Computed values

In2VO5 (No. 33) by PBEsol+U (remark: signs depend on the cell's orientation) => piezoelectric constant d15 1.2 pC/N, piezoelectric constant d24 2.1 pC/N, piezoelectric constant d31 -0.4 pC/N, piezoelectric constant d32 -0.9 pC/N, piezoelectric constant d33 0.0 pC/N
CdGaSbTe (No. 160) by r²SCAN+rVV10 and r²SCAN (remark: signs depend on the cell's orientation) => piezoelectric constant d15 3.2 pC/N, piezoelectric constant d22 1.2 pC/N, piezoelectric constant d31 -0.2 pC/N, piezoelectric constant d33 -0.7 pC/N
ZnBeS2 (No. 115) by DFT (r2SCAN) (remark: signs depend on the cell's orientation) => piezoelectric constant d15 0.5 pC/N, piezoelectric constant d31 0.1 pC/N
Ga5P3Se2S (No. 25) by DFT (r2SCAN) (remark: signs depend on the cell's orientation) => piezoelectric constant d15 4.3 pC/N, piezoelectric constant d24 4.9 pC/N, piezoelectric constant d31 1.1 pC/N, piezoelectric constant d32 0.1 pC/N, piezoelectric constant d33 -0.1 pC/N
NaGdCoWO6 (No. 4) by r²SCAN+U and HSE06 (remark: signs depend on the cell's orientation) => piezoelectric constant d14 1.1 pC/N, piezoelectric constant d16 1.9 pC/N, piezoelectric constant d21 1.9 pC/N, piezoelectric constant d22 1.4 pC/N, piezoelectric constant d23 0.8 pC/N, piezoelectric constant d25 -2.6 pC/N
ZnSnSbP (No. 9) by r²SCAN+rVV10 and r²SCAN (remark: signs depend on the cell's orientation) => piezoelectric constant d11 -0.9 pC/N, piezoelectric constant d12 -0.3 pC/N, piezoelectric constant d13 0.1 pC/N, piezoelectric constant d15 1.5 pC/N, piezoelectric constant d24 -1.4 pC/N, piezoelectric constant d26 1.4 pC/N
Ag3PO4 (No. 31) by DFT (r2SCAN) (remark: signs depend on the cell's orientation) => piezoelectric constant d15 5.6 pC/N, piezoelectric constant d24 67.5 pC/N, piezoelectric constant d31 6.5 pC/N, piezoelectric constant d32 11.8 pC/N, piezoelectric constant d33 -17.1 pC/N
K6HgSe4 (No. 186) by r²SCAN+rVV10 and r²SCAN (remark: signs depend on the cell's orientation) => piezoelectric constant d15 4.9 pC/N, piezoelectric constant d31 12.8 pC/N, piezoelectric constant d33 -37.4 pC/N
Ru2AsP3 (No. 6) by DFT (r2SCAN) (remark: signs depend on the cell's orientation) => piezoelectric constant d11 -0.3 pC/N, piezoelectric constant d12 0.3 pC/N, piezoelectric constant d13 0.1 pC/N, piezoelectric constant d15 0.1 pC/N, piezoelectric constant d24 -0.5 pC/N, piezoelectric constant d26 -0.6 pC/N
KMn(CO3)F (P-6c2) by r²SCAN+U and HSE06 (remark: signs depend on the cell's orientation) => piezoelectric constant d22 -3.8 pC/N
LaGaOS2 (Pca21) by DFT (r2SCAN) (remark: signs depend on the cell's orientation) => piezoelectric constant d15 0.6 pC/N, piezoelectric constant d24 3.4 pC/N, piezoelectric constant d31 0.9 pC/N, piezoelectric constant d32 1.2 pC/N, piezoelectric constant d33 -1.1 pC/N
cubic Hf3N4 by DFT (r2SCAN) (remark: signs depend on the cell's orientation) => piezoelectric constant d14 -10.2 pC/N